First-principles data

formula	space group	functional	result
Au8Ag2Sb	P4/mmm	r2SCAN meta-GGA	4d-projected local density of states at the Fermi level per eV per silver atom 0.050; 5d-projected local density of states at the Fermi level per eV per gold atom 0.10; 5s-projected local density of states at the Fermi level per eV per antimony atom 0.069; 5p-projected local density of states at the Fermi level per eV per antimony atom 0.71
Sn16Rh4Ba3	I4/mmm	r2SCAN meta-GGA	5d-projected local density of states at the Fermi level per eV per barium atom 0.29; 4d-projected local density of states at the Fermi level per eV per rhodium atom 0.40; 5s-projected local density of states at the Fermi level per eV per tin atom 0.067; 5p-projected local density of states at the Fermi level per eV per tin atom 0.38
Bi4InSr	Cmcm	r2SCAN+rVV10	4d-projected local density of states at the Fermi level per eV per strontium atom 0.43; 5s-projected local density of states at the Fermi level per eV per indium atom 0.11; 5p-projected local density of states at the Fermi level per eV per indium atom 0.42; 6s-projected local density of states at the Fermi level per eV per bismuth atom 0.054; 6p-projected local density of states at the Fermi level per eV per bismuth atom 0.59
Sr2CuAsP	Pmmn	r2SCAN+rVV10	4d-projected local density of states at the Fermi level per eV per strontium atom 0.13; 3d-projected local density of states at the Fermi level per eV per copper atom 0.22; 4s-projected local density of states at the Fermi level per eV per arsenic atom 0.008; 4p-projected local density of states at the Fermi level per eV per arsenic atom 0.56; 3p-projected local density of states at the Fermi level per eV per phosphorus atom 0.39
PtPdB	Pmn21	r2SCAN meta-GGA	4d-projected local density of states at the Fermi level per eV per palladium atom 0.19; 5d-projected local density of states at the Fermi level per eV per platinum atom 0.19; 2p-projected local density of states at the Fermi level per eV per boron atom 0.21
Ag2RuMg8	C2/m	r2SCAN meta-GGA	4d-projected local density of states at the Fermi level per eV per ruthenium atom 0.97; 4d-projected local density of states at the Fermi level per eV per silver atom 0.022
NbTeSe4	C2/c	r2SCAN+rVV10	4d-projected local density of states at the Fermi level per eV per niobium atom 0.21; 5s-projected local density of states at the Fermi level per eV per tellurium atom 0.011; 5p-projected local density of states at the Fermi level per eV per tellurium atom 0.73; 4p-projected local density of states at the Fermi level per eV per selenium atom 0.32
AlGaNi4Zr2	P-3m1	r2SCAN meta-GGA	4d-projected local density of states at the Fermi level per eV per zirconium atom 0.86; 3d-projected local density of states at the Fermi level per eV per nickel atom 0.40; 4s-projected local density of states at the Fermi level per eV per gallium atom 0.023; 4p-projected local density of states at the Fermi level per eV per gallium atom 0.65; 3p-projected local density of states at the Fermi level per eV per aluminum atom 0.72
Ag2CrBr6	P-1	r2SCAN+U+rVV10	4d-projected local density of states at the Fermi level per eV per silver atom 0.52; 3d-projected local density of states at the Fermi level per eV per chromium atom 0.039; 4p-projected local density of states at the Fermi level per eV per bromine atom 0.38
LaBiSe	P4/nmm	r2SCAN+rVV10	5d-projected local density of states at the Fermi level per eV per lanthanum atom 0.024; 4f-projected local density of states at the Fermi level per eV per lanthanum atom 0.009; 6s-projected local density of states at the Fermi level per eV per bismuth atom 0.013; 6p-projected local density of states at the Fermi level per eV per bismuth atom 0.12; 4p-projected local density of states at the Fermi level per eV per selenium atom 0.005
CuCo	P-3m1	r2SCAN meta-GGA	3d-projected local density of states at the Fermi level per eV per cobalt atom 0.80; 3d-projected local density of states at the Fermi level per eV per copper atom 0.12
Pd9Mn2Sb	P4/mmm	r2SCAN meta-GGA	3d-projected local density of states at the Fermi level per eV per manganese atom 0.19; 4d-projected local density of states at the Fermi level per eV per palladium atom 0.64; 5s-projected local density of states at the Fermi level per eV per antimony atom 0.051; 5p-projected local density of states at the Fermi level per eV per antimony atom 0.33
AlNi3Nb2	P63/mmc	r2SCAN meta-GGA	4d-projected local density of states at the Fermi level per eV per niobium atom 1.31; 3d-projected local density of states at the Fermi level per eV per nickel atom 0.73; 3p-projected local density of states at the Fermi level per eV per aluminum atom 0.35
GaY3	Immm	r2SCAN meta-GGA	4d-projected local density of states at the Fermi level per eV per yttrium atom 0.89; 4s-projected local density of states at the Fermi level per eV per gallium atom 0.005; 4p-projected local density of states at the Fermi level per eV per gallium atom 0.35
Ca6Cu2Sn7	C2/m	r2SCAN meta-GGA	3d-projected local density of states at the Fermi level per eV per calcium atom 0.21; 3d-projected local density of states at the Fermi level per eV per copper atom 0.11; 5s-projected local density of states at the Fermi level per eV per tin atom 0.030; 5p-projected local density of states at the Fermi level per eV per tin atom 0.31
Ag2CuSnS4	I-4	r2SCAN meta-GGA	4d-projected local density of states at the Fermi level per eV per silver atom 0.41; 3d-projected local density of states at the Fermi level per eV per copper atom 1.12; 5s-projected local density of states at the Fermi level per eV per tin atom 0.010; 5p-projected local density of states at the Fermi level per eV per tin atom 0.046; 3p-projected local density of states at the Fermi level per eV per sulfur atom 0.76
Ag3MgLa2	P-3m1	r2SCAN meta-GGA	5d-projected local density of states at the Fermi level per eV per lanthanum atom 1.35; 4f-projected local density of states at the Fermi level per eV per lanthanum atom 0.12; 4d-projected local density of states at the Fermi level per eV per silver atom 0.062
Mg5Pt4Ga	P4/mmm	r2SCAN meta-GGA	5d-projected local density of states at the Fermi level per eV per platinum atom 0.26; 4s-projected local density of states at the Fermi level per eV per gallium atom 0.13; 4p-projected local density of states at the Fermi level per eV per gallium atom 0.39
Mn12Er2P7	P-6	r2SCAN meta-GGA	5d-projected local density of states at the Fermi level per eV per erbium atom 0.46; 3d-projected local density of states at the Fermi level per eV per manganese atom 0.71; 3p-projected local density of states at the Fermi level per eV per phosphorus atom 0.11
W3VNb4	Pmmm	r2SCAN meta-GGA	4d-projected local density of states at the Fermi level per eV per niobium atom 0.65; 3d-projected local density of states at the Fermi level per eV per vanadium atom 1.31; 5d-projected local density of states at the Fermi level per eV per tungsten atom 0.58
Pt9YSr2	R-3m	r2SCAN meta-GGA	4d-projected local density of states at the Fermi level per eV per strontium atom 0.17; 4d-projected local density of states at the Fermi level per eV per yttrium atom 0.31; 5d-projected local density of states at the Fermi level per eV per platinum atom 0.61
PtScCa	P4/nmm	r2SCAN meta-GGA	3d-projected local density of states at the Fermi level per eV per calcium atom 0.63; 3d-projected local density of states at the Fermi level per eV per scandium atom 1.32; 5d-projected local density of states at the Fermi level per eV per platinum atom 0.14
CuYSi	P-6m2	r2SCAN meta-GGA	4d-projected local density of states at the Fermi level per eV per yttrium atom 0.80; 3d-projected local density of states at the Fermi level per eV per copper atom 0.12; 3p-projected local density of states at the Fermi level per eV per silicon atom 0.37
AmSe2At2	P-1	r2SCAN+rVV10	6d-projected local density of states at the Fermi level per eV per americium atom 0.11; 5f-projected local density of states at the Fermi level per eV per americium atom 0.89; 4p-projected local density of states at the Fermi level per eV per selenium atom 0.37; 6p-projected local density of states at the Fermi level per eV per astatine atom 0.42
Ni7As	Fm-3m	r2SCAN meta-GGA	3d-projected local density of states at the Fermi level per eV per nickel atom 0.90; 4s-projected local density of states at the Fermi level per eV per arsenic atom 0.044; 4p-projected local density of states at the Fermi level per eV per arsenic atom 0.28
Al2Pd4HfY	P-6m2	r2SCAN meta-GGA	4d-projected local density of states at the Fermi level per eV per yttrium atom 0.70; 5d-projected local density of states at the Fermi level per eV per hafnium atom 0.91; 4d-projected local density of states at the Fermi level per eV per palladium atom 0.15; 3p-projected local density of states at the Fermi level per eV per aluminum atom 0.82
Au2Pd2Ba3Ge4	Immm	r2SCAN meta-GGA	5d-projected local density of states at the Fermi level per eV per barium atom 0.71; 4d-projected local density of states at the Fermi level per eV per palladium atom 0.42; 5d-projected local density of states at the Fermi level per eV per gold atom 0.10; 4s-projected local density of states at the Fermi level per eV per germanium atom 0.044; 4p-projected local density of states at the Fermi level per eV per germanium atom 0.87
NiFe2Mo	I-4m2	r2SCAN meta-GGA	4d-projected local density of states at the Fermi level per eV per molybdenum atom 0.78; 3d-projected local density of states at the Fermi level per eV per iron atom 0.51; 3d-projected local density of states at the Fermi level per eV per nickel atom 0.32
Ag2MgLa8	C2/m	r2SCAN meta-GGA	5d-projected local density of states at the Fermi level per eV per lanthanum atom 1.08; 4f-projected local density of states at the Fermi level per eV per lanthanum atom 0.11; 4d-projected local density of states at the Fermi level per eV per silver atom 0.080
Al3AgLa3Ge2	P-62m	r2SCAN meta-GGA	5d-projected local density of states at the Fermi level per eV per lanthanum atom 0.63; 4f-projected local density of states at the Fermi level per eV per lanthanum atom 0.076; 4d-projected local density of states at the Fermi level per eV per silver atom 0.13; 3p-projected local density of states at the Fermi level per eV per aluminum atom 0.29; 4s-projected local density of states at the Fermi level per eV per germanium atom 0.022; 4p-projected local density of states at the Fermi level per eV per germanium atom 0.29
CdPuPN	R-3m	r2SCAN meta-GGA	6d-projected local density of states at the Fermi level per eV per plutonium atom 0.058; 5f-projected local density of states at the Fermi level per eV per plutonium atom 0.48; 4d-projected local density of states at the Fermi level per eV per cadmium atom 0.005; 3p-projected local density of states at the Fermi level per eV per phosphorus atom 0.077; 2p-projected local density of states at the Fermi level per eV per nitrogen atom 0.014
ZnPt6Nb	P4/mmm	r2SCAN meta-GGA	4d-projected local density of states at the Fermi level per eV per niobium atom 0.34; 5d-projected local density of states at the Fermi level per eV per platinum atom 0.54; 3d-projected local density of states at the Fermi level per eV per zinc atom 0.004